First-principles data

tetragonal In₂SrY₂ (P4/mbm) / r2SCAN / Sr-4d N(EF) per eV per Sr atom: 0.38 / Y-4d N(EF) per eV per Y atom: 1.05 / In-5s N(EF) per eV per In atom: 0.041 / In-5p N(EF) per eV per In atom: 0.46
tetragonal Hf₃MgRu₂ (P4/mmm) / r2SCAN / Hf-5d N(EF) per eV per Hf atom: 0.31 / Ru-4d N(EF) per eV per Ru atom: 0.11
tetragonal AuRu₃Y₄ (P4/mmm) / r2SCAN / Y-4d N(EF) per eV per Y atom: 0.34 / Ru-4d N(EF) per eV per Ru atom: 0.35 / Au-5d N(EF) per eV per Au atom: 0.058
tetragonal CoNiPd₂ (P4/mmm) / r2SCAN / Co-3d N(EF) per eV per Co atom: 1.07 / Ni-3d N(EF) per eV per Ni atom: 1.18 / Pd-4d N(EF) per eV per Pd atom: 0.57
Y2RuGa (P4/mmm) / r2SCAN / Y-4d N(EF) per eV per Y atom: 0.39 / Ru-4d N(EF) per eV per Ru atom: 0.36 / Ga-4s N(EF) per eV per Ga atom: 0.019 / Ga-4p N(EF) per eV per Ga atom: 0.34
orthorhombic Ag₂Al₁₀Sr (Fmmm) / r2SCAN / Sr-4d N(EF) per eV per Sr atom: 0.29 / Ag-4d N(EF) per eV per Ag atom: 0.060 / Al-3p N(EF) per eV per Al atom: 0.25
orthorhombic C₂CoHo (Amm2) / r2SCAN / Ho-5d N(EF) per eV per Ho atom: 0.24 / Co-3d N(EF) per eV per Co atom: 0.80 / C-2p N(EF) per eV per C atom: 0.13
Cr4TiTe8 (P-3m1) / r2SCAN+rVV10 / Cr-3d N(EF) per eV per Cr atom: 0.14 / Ti-3d N(EF) per eV per Ti atom: 0.62 / Te-5s N(EF) per eV per Te atom: 0.007 / Te-5p N(EF) per eV per Te atom: 0.17
monoclinic Mo₅V₅W₂ (C2/m) / r2SCAN / V-3d N(EF) per eV per V atom: 0.71 / W-5d N(EF) per eV per W atom: 0.31 / Mo-4d N(EF) per eV per Mo atom: 0.32
PaHIBr (R3m) / r2SCAN+rVV10 / Pa-6d N(EF) per eV per Pa atom: 0.061 / Pa-5f N(EF) per eV per Pa atom: 0.15 / H-1s N(EF) per eV per H atom: 0.001 / I-5p N(EF) per eV per I atom: 0.002 / Br-4p N(EF) per eV per Br atom: 0.001
orthorhombic Ge₄La₂LiSi₂ (Cmmm) / r2SCAN / La-5d N(EF) per eV per La atom: 0.27 / La-4f N(EF) per eV per La atom: 0.069 / Ge-4s N(EF) per eV per Ge atom: 0.027 / Ge-4p N(EF) per eV per Ge atom: 0.30 / Si-3p N(EF) per eV per Si atom: 0.18
rhombohedral Ga₃Ni₄Ta (R-3m) / r2SCAN / Ta-5d N(EF) per eV per Ta atom: 0.98 / Ni-3d N(EF) per eV per Ni atom: 0.53 / Ga-4s N(EF) per eV per Ga atom: 0.037 / Ga-4p N(EF) per eV per Ga atom: 0.26
tetragonal AgAl₄Pt₃Y₂ (P-4m2) / r2SCAN / Y-4d N(EF) per eV per Y atom: 0.99 / Pt-5d N(EF) per eV per Pt atom: 0.28 / Ag-4d N(EF) per eV per Ag atom: 0.091 / Al-3p N(EF) per eV per Al atom: 0.53
monoclinic BaGaN (Cm) / r2SCAN / Ba-5d N(EF) per eV per Ba atom: 0.38 / Ga-4s N(EF) per eV per Ga atom: 0.007 / Ga-4p N(EF) per eV per Ga atom: 0.42 / N-2p N(EF) per eV per N atom: 0.16